Calculated properties

hexagonal rubidium antimonide (P6_3/mmc, #194) by r2SCAN + SOC (remark: The undoped crystal's own electrons and holes change the coefficient by 10 μV/K or more up to 10¹⁹ per cm³ at 600 K and up to 10²⁰ at 900 K, and the second set's often at heavier doping and lower temperature too. Those values, of which some even have their sign reversed, hang on the gap, and on giving electrons and holes the same relaxation time. r2SCAN usually makes a gap too narrow. HSE06 gives these bands a gap of 0.59 eV) => intrinsic carrier density at 300 K 6.1e+15 per cm³, intrinsic carrier density at 600 K 1.3e+18 per cm³, intrinsic carrier density at 900 K 9.4e+18 per cm³
Bi4Te5Se (C2/m, #12) by HSE06 + SOC => intrinsic carrier density at 300 K 1.4e+20 per cm³, intrinsic carrier density at 600 K 1.9e+20 per cm³, intrinsic carrier density at 900 K 2.6e+20 per cm³
In2SiS3 (P-1, #2) by r2SCAN + SOC => intrinsic carrier density at 900 K 1.6e+16 per cm³
Cu2ZrS3 (C2/m) by r2SCAN + SOC (remark: The undoped crystal's own electrons and holes change the coefficient by 10 μV/K or more up to 10¹⁸ per cm³ at 600 K and up to 10¹⁹ at 900 K, and the second set's often at heavier doping and lower temperature too. Those values, of which some even have their sign reversed, hang on the gap, and on giving electrons and holes the same relaxation time. r2SCAN usually makes a gap too narrow) => intrinsic carrier density at 600 K 2.4e+17 per cm³, intrinsic carrier density at 900 K 4.4e+18 per cm³
RhAsP (P21/c) by r2SCAN + SOC (remark: The undoped crystal's own electrons and holes change the coefficient by 10 μV/K or more up to 10¹⁸ per cm³ at 600 K and up to 10¹⁹ at 900 K, and the second set's often at heavier doping and lower temperature too. Those values hang on the gap, and on giving electrons and holes the same relaxation time. r2SCAN usually makes a gap too narrow. HSE06 gives these bands a gap of 0.87 eV) => intrinsic carrier density at 300 K 5.1e+14 per cm³, intrinsic carrier density at 600 K 5.9e+17 per cm³, intrinsic carrier density at 900 K 8.5e+18 per cm³
InGa3Sb4 (P-43m) by r2SCAN + SOC (remark: The undoped crystal's own electrons and holes change the coefficient by 10 μV/K or more up to 10¹⁹ per cm³ at 300 K, up to 10¹⁹ at 600 K and up to 10¹⁹ at 900 K, and the second set's often at heavier doping and lower temperature too. Those values, of which some even have their sign reversed, hang on the gap, and on giving electrons and holes the same relaxation time. r2SCAN can close a real gap) => intrinsic carrier density at 300 K 2.6e+17 per cm³, intrinsic carrier density at 600 K 1.5e+18 per cm³, intrinsic carrier density at 900 K 6e+18 per cm³
TaAgS3 (Cmcm, #63) by HSE06 + SOC => intrinsic carrier density at 300 K 3.4e+15 per cm³, intrinsic carrier density at 600 K 5.4e+17 per cm³, intrinsic carrier density at 900 K 3.9e+18 per cm³
MgSnTe2 (R-3m) by HSE06 + SOC => intrinsic carrier density at 300 K 7.8e+18 per cm³, intrinsic carrier density at 600 K 1.9e+19 per cm³, intrinsic carrier density at 900 K 3.6e+19 per cm³
Bi2Sr2Ba2S (I4/mmm, #139) by HSE06 + SOC => intrinsic carrier density at 300 K 6.3e+13 per cm³, intrinsic carrier density at 600 K 7.2e+16 per cm³, intrinsic carrier density at 900 K 1.1e+18 per cm³
calcium titanium sulfide (Pnma, #62) by r2SCAN + SOC (remark: The undoped crystal's own electrons and holes change the coefficient by 10 μV/K or more up to 10¹⁸ per cm³ at 600 K and up to 10¹⁹ at 900 K, and the second set's often at heavier doping and lower temperature too. Those values, of which some even have their sign reversed, hang on the gap, and on giving electrons and holes the same relaxation time. r2SCAN usually makes a gap too narrow. HSE06 gives these bands a gap of 1.00 eV) => intrinsic carrier density at 300 K 6.1e+14 per cm³, intrinsic carrier density at 600 K 4.1e+17 per cm³, intrinsic carrier density at 900 K 5.6e+18 per cm³
HoB2C2 (P4/mbm) by r2SCAN + SOC (remark: The undoped crystal's own electrons and holes change the coefficient by 10 μV/K or more up to 10²¹ per cm³ at 300 K, up to 10²¹ at 600 K and up to 10²¹ at 900 K, and the second set's often at heavier doping and lower temperature too. Those values, of which some even have their sign reversed, hang on the overlap, and on giving electrons and holes the same relaxation time. r2SCAN can close a real gap. In the DFT code and without spin-orbit coupling, HSE06 gives these bands no gap) => intrinsic carrier density at 300 K 3.5e+21 per cm³, intrinsic carrier density at 600 K 3.5e+21 per cm³, intrinsic carrier density at 900 K 3.6e+21 per cm³
Hf4Ca4O11 (Pm, #6) by r2SCAN + SOC (remark: The undoped crystal's own electrons and holes change the coefficient by 10 μV/K or more up to 10¹⁸ per cm³ at 900 K, and the second set's often at heavier doping and lower temperature too. Those values hang on the gap, and on giving electrons and holes the same relaxation time. r2SCAN usually makes a gap too narrow. HSE06 gives these bands a gap of 1.52 eV) => intrinsic carrier density at 600 K 8.7e+15 per cm³, intrinsic carrier density at 900 K 3.9e+17 per cm³